DFT results

With r2SCAN, we obtain for PaNiRh2 in P4/mmm a d_NN(Ni–Rh) of 2.79 Å and a d_NN(Pa–Rh) of 2.79 Å.
With r2SCAN, we obtain for S5Sr2UZn in Cmc21, No. 36 a d_NN(Zn–S) of 2.25 Å, a d_NN(U–S) of 2.64 Å and a d_NN(Sr–S) of 2.96 Å.
With r2SCAN+U, we obtain for NpO4Rb2Sr in P2/m, No. 10 a d_NN(Np–O) of 2.20 Å, a d_NN(Sr–O) of 2.52 Å and a d_NN(Rb–O) of 2.86 Å.
Calculations on BeCeGeH in P4/nmm, No. 129 with r2SCAN yield a d_NN(Be–Ge) of 2.39 Å and a d_NN(Ce–H) of 2.39 Å.
Calculations on Pd2PtTe2 in Ibam, No. 72 with r2SCAN yield a d_NN(Pd–Te) of 2.63 Å and a d_NN(Pt–Te) of 2.69 Å.
With r2SCAN+rVV10, we obtain for Ag3InS4Ti in P-43m, No. 215 a d_NN(Ti–S) of 2.30 Å, a d_NN(Ag–S) of 2.54 Å and a d_NN(In–S) of 2.96 Å.
Calculations on C13H15Cl2NO3Ru in P-1, No. 2 with r2SCAN+rVV10 yield a d_NN(H–O) of 0.97 Å, a d_NN(N–H) of 1.02 Å, a d_NN(H–C) of 1.08 Å, a d_NN(C–O) of 1.22 Å, a d_NN(C–C) of 1.38 Å and a d_NN(H–Cl) of 2.14 Å.
Calculations on La6Si2AsI3 in C2/m with r2SCAN+rVV10 yield a d_NN(La–Si) of 2.98 Å, a d_NN(La–As) of 3.01 Å and a d_NN(La–I) of 3.42 Å.
With r2SCAN+rVV10, we obtain for NpRhSe3Tl in Cmcm, No. 63 a d_NN(Rh–Se) of 2.46 Å, a d_NN(Np–Se) of 2.80 Å and a d_NN(Tl–Rh) of 3.29 Å.
With r2SCAN, we obtain for BaP2Rh2 in I4/mmm, No. 139 a d_NN(Rh–P) of 2.34 Å and a d_NN(Ba–P) of 3.39 Å.
Calculations on C6H9N3S in P-1, No. 2 with r2SCAN+rVV10 yield a d_NN(H–N) of 1.02 Å, a d_NN(C–H) of 1.08 Å, a d_NN(C–N) of 1.32 Å, a d_NN(N–N) of 1.38 Å and a d_NN(C–S) of 1.67 Å.
With r2SCAN, we obtain for Au3La2Pt2 in C2/m, No. 12 a d_NN(Pt–Pt) of 2.67 Å, a d_NN(Pt–Au) of 2.80 Å and a d_NN(La–Pt) of 2.95 Å.
With r2SCAN, we obtain for Co5Ni in Cm, No. 8 a d_NN(Co–Co) of 2.44 Å and a d_NN(Co–Ni) of 2.46 Å.
With r2SCAN+rVV10, we obtain for Br4Tl in C2/m, No. 12 a d_NN(Br–Br) of 2.29 Å and a d_NN(Tl–Br) of 2.76 Å.
With r2SCAN, we obtain for K3O12Pa4 in Im-3m, No. 229 a d_NN(Pa–O) of 2.16 Å and a d_NN(K–O) of 2.99 Å.
Calculations on Sc2InAl in Pmmm with r2SCAN yield a d_NN(Sc–Sc) of 3.00 Å, a d_NN(Sc–Al) of 3.04 Å and a d_NN(Sc–In) of 3.10 Å.
With r2SCAN, we obtain for CrTa2 in I4/mmm, No. 139 a d_NN(Ta–Cr) of 2.68 Å.
With r2SCAN, we obtain for FeV4 in C2/m, No. 12 a d_NN(V–V) of 2.48 Å and a d_NN(V–Fe) of 2.52 Å.
With r2SCAN, we obtain for CaCo2Ga2 in I4/mmm, No. 139 a d_NN(Co–Ga) of 2.34 Å and a d_NN(Ca–Co) of 3.21 Å.
With r2SCAN, we obtain for Ir2Ni in Immm, No. 71 a d_NN(Ir–Ir) of 2.59 Å and a d_NN(Ni–Ir) of 2.63 Å.
Calculations on AgScY2 in P4mm, No. 99 with r2SCAN yield a d_NN(Sc–Ag) of 2.93 Å, a d_NN(Y–Ag) of 3.19 Å and a d_NN(Y–Sc) of 3.44 Å.
With r2SCAN, we obtain for TlGeBrF6 in P1 a d_NN(Ge–F) of 1.73 Å, a d_NN(Tl–F) of 2.26 Å and a d_NN(Tl–Br) of 2.63 Å.
With r2SCAN, we obtain for SmZn2 in Imma, No. 74 a d_NN(Zn–Zn) of 2.58 Å and a d_NN(Sm–Zn) of 3.07 Å.
Calculations on Fe5Pd7 in C2/m, No. 12 with r2SCAN yield a d_NN(Fe–Fe) of 2.55 Å, a d_NN(Fe–Pd) of 2.59 Å and a d_NN(Pd–Pd) of 2.71 Å.